Computed values

compound, symmetry, system, theory, remark, result
Co2Ni2GeTi, P4mm, -, DFT (LDA), doubtful: it includes the strain energy of another functional's geometry, formation energy from the elements -0.2 eV per atom
K2SnO2, P-1, -, hybrid DFT (HSE06), -, "computed smallest direct band-gap energy E_g,dir 2.24 eV; computed band gap in the presence of spin-orbit coupling 2.24 eV"
Zr2SnS5Te, P1, -, r²SCAN+D3(BJ), -, formation energy from the elements -1.3 eV per atom
YB4, P4/mbm, dilute Al solute, DFT (r2SCAN), it replaces Y; with a chemical potential of -3.23 eV for the replaced atom, solution energy E_sol (elemental solute reference) 1.74 eV